Calculated properties

Formula; Symmetry; Functional; Remark; Result
BeAlON; P-3m1; r²SCAN; -; net moment per formula unit 0.00 μB
Sc3O2S2; C2/m; r²SCAN; -; net moment 0.00 μB/formula unit
trigonal Na6BiS2 (sodium bismuth sulfide); P-3m1, No. 164; r²SCAN+rVV10; the magnetic order is undecided; total magnetic moment per formula unit 0.20 μB
triclinic HgHf(BO3)2; P1, No. 1; r²SCANh; -; magnetic moment 0.00 μB per formula unit